According to r2SCAN, PbFeO₄B (space group Pnma) has a total spin moment per formula unit of 0.00 μB.
According to LDA+U, VTa₂O₆ (space group P4₂/mnm) (remark: not the ground state) has a total magnetic moment per formula unit of 3.00 μB.
According to r2SCAN, ZnHg₃Rb₂F₁₂ (space group R-3m) has a magnetic moment per formula unit of 0.00 μB.
According to r2SCAN+rVV10, AgSr₂F₇ (space group P-1) has a net moment of 0.00 μB per formula unit.
At the r2SCAN level, NpBaN₂ (space group P6₃/mmc) (remark: the magnetic order is undecided) shows a magnetic moment of 2.99 μB per formula unit.
According to r2SCAN, NbSnBaRbO₆ (space group F-43m) has a net moment of 0.00 μB/formula unit.
At the r2SCAN level, tritin tetroxide (space group C2/c) shows a net magnetic moment per formula unit of 0.00 μB.
According to PBEsol, CuFeO (space group P4/nmm) (remark: not the ground state; doubtful) has a magnetic moment of 3.08 μB per formula unit.
At the r2SCAN+D4 level, As₂Te₂Se (space group R-3m) shows a total magnetic moment per formula unit of 0.00 μB.
According to r2SCAN, Zn₈Mg₆₃SiN₄₈ (space group P3) has a magnetic moment per formula unit of 0.00 μB.
According to r2SCAN, indium fluoride (space group R-3c) has a net magnetic moment of 0.00 μB per formula unit.
According to r2SCANh, AuCsO₂ (space group C2/c) has a net magnetic moment of 0.00 μB/formula unit.
According to r2SCAN+rVV10, GaSiO₃ (space group P1) has a total spin moment of 0.00 μB/formula unit.
According to r2SCAN, LuLiTe₂ (space group P3m1) has a total magnetic moment of 0.00 μB per formula unit.
At the r2SCAN level, CrV₁₄ (space group P4₂/mnm) shows a total spin moment of 0.00 μB per formula unit.
According to r2SCAN, Co₃Fe₅ (space group Im-3m) has a net magnetic moment per formula unit of 19.03 μB.
At the PBE level, Sn₄La₃ (space group Cmcm) shows a net magnetic moment of 0.00 μB/formula unit.
According to r2SCAN, Mn₂V₁₃ (space group P-1) has a magnetic moment of 2.79 μB/formula unit.
According to HSE06, zinc pyroarsenate (space group C2/m) has a magnetic moment of 0.00 μB/formula unit.
At the r2SCAN level, Sc₆NaN₂ (space group P3) (remark: the magnetic order is undecided) shows a total spin moment per formula unit of 0.00 μB.
According to PBEsol, Fe₂LaBaO₆ (space group P4/mmm) (remark: other calculations of this phase find no net moment) has a net magnetic moment of 6.68 μB per formula unit.
According to r2SCAN, Co₃ZrHf₂ (space group P4/mmm) has a net moment per formula unit of 2.92 μB.
According to r2SCAN, Ca5Rh9Pb2B2 (space group P-6m2) has a magnetic moment of 0.00 μB per formula unit.
According to r2SCAN, LaNiGa2 (space group Cmmm) has a total magnetic moment of 0.00 μB per formula unit.